Formula; Space group; System; experiment; Functional; Bulk modulus [GPa]
rubidium lead vanadium oxide RbPbVO4; P-1; NSP calculation; -; r2SCAN; 17
CuCd2ScS4; I-42m; -; -; PET-OMat-S+D3(BJ) (machine-learned potential); 68
hafnium ruthenium nitride HfRuN; P3m1; -; -; r2SCAN; 216
A15 Ti3Hg; Pm-3n; -; -; PBEsol; 132
Ti2VRu2PdSb3; Imm2; no spin; -; r2SCAN; 153
Be2 S1 Te1; P-4m2; -; -; LDA; 79
SnClF3; P4/nmm; -; -; r2SCAN+rVV10; 37
scandium arsenide ScAs; Fm-3m; constrained to the ScS lattice; -; PBEsol; 161
Br1 P1 Sr2; R-3m; -; -; PET-MAD-S 1.6 (machine-learned potential); 33
lanthanum nickel antimonide LaNiSb; P6_3/mmc; NSP calculation; -; r2SCAN; 87
Mg1 S1 Se1 Zn1; P3m1; -; -; PBEsol; 60
bromargyrite (AgBr); -; -; bulk modulus = 40.6 GPa (rock salt, 298 K, adiabatic, ultrasonic pulse); PBEsol; 53
Lu2 O7 Si2; C2/m; -; -; PBEsol; 154
2H-SiC; P6_3mc; -; SiC (phase not stated): bulk modulus = 217 GPa (ceramic, hot-pressed); PET-OMAD-S (machine-learned potential); 213
zirconium tantalum carbide ZrTa4C5; C2/m; -; -; PET-MAD-S 1.6 (machine-learned potential); 249
GeSiC2; P-6m2; -; -; PBE+D3(BJ); 88